## ZnFe8 (I4/mmm)
PET-OMat-S (machine-learned potential) results
volume of the unit cell: 210.5 Å³
number of atoms in the cell: 18
volume per atom: 11.70 Å³

## Hf3Zr3GeSi2 (P-62m)
PET-OMat-S (machine-learned potential) results
volume of the unit cell: 176.2 Å³
number of atoms in the cell: 9
volume per atom: 19.58 Å³

## rhombohedral AlBiO3 (R3c)
PET-OMAD-S+D3(BJ) (machine-learned potential) results
volume of the unit cell (hexagonal axes, 30 atoms): 321.9 Å³
volume per atom: 10.73 Å³

## Zr2Rh5ZnB2 (P4/mbm)
r2SCAN results
volume of the unit cell: 268.0 Å³
number of formula units Z: 2

## ZrGeO4 (P-4m2)
LDA results
volume of the unit cell: 61.51 Å³
number of atoms in the cell: 6
volume per atom: 10.25 Å³

## NiAl3 (Pnma)
r2SCAN results
volume of the unit cell: 229.1 Å³
number of formula units Z: 4

## Au3Pt3Mo2 (P4mm)
EAM (force field) results
volume of the unit cell (8 atoms): 131.3 Å³

## GaInS3 (Ama2)
r²SCAN+rVV10 results
volume of the unit cell: 467.4 Å³
number of formula units Z: 4

## GeTe3 (P4/mmm)
SG4 results
volume of the unit cell (Z = 1): 113.4 Å³

## NaLiCl2 (Amm2)
PBEsol results
volume of the unit cell: 162.7 Å³
number of atoms in the cell: 8

## NbTlBa2O6 (Fm-3m)
HSE06 results
volume of the unit cell: 592.5 Å³
number of formula units Z: 4

## ScGa2BN4 (P3m1)
rev-vdW-DF2 results
volume of the unit cell: 80.31 Å³
number of formula units Z: 1

## AuTi3Sb5 (C2/m)
r²SCAN+rVV10 results
volume of the unit cell: 777.2 Å³
number of atoms in the cell: 36

## SbNS2F6 (C2/m)
r²SCAN+D3(BJ) results
volume of the unit cell: 327.3 Å³
number of atoms in the cell: 20

## Ni5V (Cmmm)
HSE06 results
volume of the unit cell (Z = 2): 128.1 Å³

## C15 Cr2Nb (Fd-3m)
PBEsol results
volume of the unit cell: 324.1 Å³
number of atoms in the cell: 24